Calculated properties

MgCa$_{2}$As$_{2}$ (space group Cmc2$_{1}$) | r2SCAN+rVV10 | average on-site harmonic force constant for calcium 73 N/m | average on-site harmonic force constant for magnesium 100 N/m | average on-site harmonic force constant for arsenic 102 N/m
RhYBa$_{3}$O$_{6}$ (space group R$\bar{3}$c) | r²SCAN | average on-site harmonic force constant for barium 109 N/m | average on-site harmonic force constant for yttrium 269 N/m | average on-site harmonic force constant for rhodium 427 N/m | average on-site harmonic force constant for oxygen 139 N/m
CsNiC$_{2}$N$_{2}$Br (space group I4/mmm) | r²SCAN | average on-site harmonic force constant for cesium 22 N/m | average on-site harmonic force constant for nickel 264 N/m | average on-site harmonic force constant for carbon 724 N/m | average on-site harmonic force constant for nitrogen 666 N/m | average on-site harmonic force constant for bromine 47 N/m
SnGe$_{2}$Se$_{3}$ (space group P3m1) | r2SCAN+rVV10 | average on-site harmonic force constant for tin 70 N/m | average on-site harmonic force constant for germanium 58 N/m | average on-site harmonic force constant for selenium 71 N/m
FeNi$_{2}$BiO$_{6}$ (space group R3) | r2SCAN+U | average on-site harmonic force constant for bismuth 426 N/m | average on-site harmonic force constant for nickel 204 N/m | average on-site harmonic force constant for iron 207 N/m | average on-site harmonic force constant for oxygen 186 N/m
MoW$_{3}$Te$_{2}$Se$_{6}$ (space group P$\bar{6}$m2) | r2SCAN+rVV10 | average on-site harmonic force constant for tungsten 350 N/m | average on-site harmonic force constant for molybdenum 299 N/m | average on-site harmonic force constant for tellurium 182 N/m | average on-site harmonic force constant for selenium 197 N/m
GaScZn$_{3}$O$_{6}$ (space group R3m) | r²SCAN | average on-site harmonic force constant for zinc 175 N/m | average on-site harmonic force constant for scandium 227 N/m | average on-site harmonic force constant for gallium 333 N/m | average on-site harmonic force constant for oxygen 211 N/m
orthorhombic perovskite neodymium cobaltite | r2SCAN+U | average on-site harmonic force constant for neodymium 219 N/m | average on-site harmonic force constant for cobalt 410 N/m | average on-site harmonic force constant for oxygen 205 N/m
M'-holmium tantalate | r²SCAN | average on-site harmonic force constant for holmium 226 N/m | average on-site harmonic force constant for tantalum 594 N/m | average on-site harmonic force constant for oxygen 237 N/m
SrPdSn3 (space group I4mm) | r²SCAN | average on-site harmonic force constant for strontium 37 N/m | average on-site harmonic force constant for palladium 112 N/m | average on-site harmonic force constant for tin 92 N/m
In$_{2}$CuAgS$_{4}$ (space group I$\bar{4}$2m) | r²SCAN | average on-site harmonic force constant for silver 47 N/m | average on-site harmonic force constant for copper 59 N/m | average on-site harmonic force constant for indium 148 N/m | average on-site harmonic force constant for sulfur 134 N/m
ordered ZnSe$_{0.25}$S$_{0.75}$ (space group R3m) | r²SCAN | average on-site harmonic force constant for zinc 108 N/m | average on-site harmonic force constant for selenium 161 N/m | average on-site harmonic force constant for sulfur 150 N/m
ordered SrSe$_{0.75}$S$_{0.25}$ (space group R$\bar{3}$m) | r2SCAN+rVV10 | average on-site harmonic force constant for strontium 80 N/m | average on-site harmonic force constant for selenium 78 N/m | average on-site harmonic force constant for sulfur 73 N/m
C$_{3}$H$_{4}$N$_{4}$ (space group P$\bar{1}$) | r2SCAN+rVV10 | average on-site harmonic force constant for carbon 823 N/m | average on-site harmonic force constant for hydrogen 238 N/m | average on-site harmonic force constant for nitrogen 652 N/m
NpNa$_{4}$O$_{5}$ (space group I4/m) | r²SCAN | average on-site harmonic force constant for sodium 69 N/m | average on-site harmonic force constant for neptunium 671 N/m | average on-site harmonic force constant for oxygen 156 N/m
Ba$_{2}$H$_{3}$Br (space group P$\bar{3}$m1) | r²SCAN | average on-site harmonic force constant for barium 79 N/m | average on-site harmonic force constant for hydrogen 34 N/m | average on-site harmonic force constant for bromine 34 N/m
Zr$_{2}$HfBa$_{3}$O$_{9}$ (space group P$\bar{3}$m1) | r²SCAN | average on-site harmonic force constant for barium 93 N/m | average on-site harmonic force constant for hafnium 358 N/m | average on-site harmonic force constant for zirconium 346 N/m | average on-site harmonic force constant for oxygen 159 N/m